DFT results

YMg₂Cr₃S₈ in R-3m, #166 was studied in DFT (r2SCAN), where its rms displacement along one axis at 0 K (Y) equals 0.042 Å, its rms displacement along one axis at 0 K (Mg) equals 0.057 Å, its rms displacement along one axis at 0 K (Cr) equals 0.042 Å and its rms displacement along one axis at 0 K (S) equals 0.050 Å.